Simulation summary

Crystal; Symmetry; System; Functional; Remark; Electron band mass [mₑ]
ScIrF6; #148; -; r2SCAN; -; 1.50
ordered Rb0.75Na0.25Pb; #63; -; r2SCAN; -; 0.29
ordered InP0.25As0.25Sb0.5; #115; -; HSE06; doubtful: the gap is so narrow that the bands may be inverted; 0.02
Ra2In2O5; Ima2; -; r2SCAN; -; 0.23
CaZn2O3; #156; P = 12 GPa; GLLB-SC; -; 0.34
Ag8Se2S; #8; -; r2SCAN; -; 0.49
Li2TaO3; #70; -; r2SCAN; -; 2.30
RbNa2AgF8; #2; -; r2SCAN; -; 11.00
Ba2MnAlS5; #36; -; r2SCAN+rVV10; -; 1.90
KIn(C2O4)2·4H2O; I41/a; -; r2SCAN+rVV10; -; 9.70
CsPbSiO3F; P-6m2; -; r2SCAN; -; 0.90
Ba2TaO3N; #63; -; r2SCAN; -; 0.33
NaGaCl3Br; #8; -; r2SCAN; -; 0.66
RbInGeBr6; P312; -; r2SCAN; -; 0.84
GaBiIn2S6; Cm; -; r2SCAN+D3(BJ); -; 0.59
K3BiNi2O6; #12; -; r2SCAN+U; -; 0.61